Compound & Space group & Method & Result \\
\hline
LaSc₂Co₉ intermetallic & R3̄m, No. 166 & r²SCAN + spin-orbit coupling & magnetocrystalline anisotropy energy per unit volume 1.53 MJ/m³; magnetocrystalline anisotropy energy 0.18 meV per magnetic atom; μ₀H_K 4.7 T; κ (magnetic hardness) 1.68; theoretical maximum energy product 135 kJ/m³; spin-only magnetisation 0.82 T \\
RhPd6Cu & P4/mmm & r²SCAN + spin-orbit coupling & magnetocrystalline anisotropy energy per unit volume 0.80 MJ/m³; magnetocrystalline anisotropy energy 0.58 meV per magnetic atom; μ₀H_K 5.6 T; κ (magnetic hardness) 2.80; theoretical maximum energy product 25 kJ/m³; spin-only magnetisation 0.36 T \\
CsCr₃Se₃ (cesium chromium selenide) & P6₃/m, No. 176 & r²SCAN + spin-orbit coupling & magnetocrystalline anisotropy energy per unit volume -0.61 MJ/m³; magnetocrystalline anisotropy energy -0.23 meV per magnetic atom \\
CaMnGa₃ intermetallic & I4̄m2, No. 119 & r²SCAN + spin-orbit coupling & magnetocrystalline anisotropy energy per unit volume -0.24 MJ/m³; magnetocrystalline anisotropy energy -0.15 meV per magnetic atom \\
NbMnB₂ (niobium manganese boride) & Pnma, No. 62 & r²SCAN + spin-orbit coupling & magnetocrystalline anisotropy energy per unit volume 0.24 MJ/m³; magnetocrystalline anisotropy energy 0.059 meV per magnetic atom \\
Ag₂MnGeTe₄ & I4̄2m, No. 121 & r²SCAN + spin-orbit coupling & magnetocrystalline anisotropy energy per unit volume 0.034 MJ/m³; magnetocrystalline anisotropy energy 0.052 meV per magnetic atom \\
Ti₆Co₅Rh intermetallic & Immm, No. 71 & r²SCAN + spin-orbit coupling & magnetocrystalline anisotropy energy per unit volume 0.0058 MJ/m³; magnetocrystalline anisotropy energy 0.0012 meV per magnetic atom; spin-only magnetisation 0.37 T \\
ThMn₄Al₈ intermetallic & I4/mmm, No. 139 & r²SCAN + spin-orbit coupling & magnetocrystalline anisotropy energy per unit volume -2.76 MJ/m³; magnetocrystalline anisotropy energy -0.90 meV per magnetic atom \\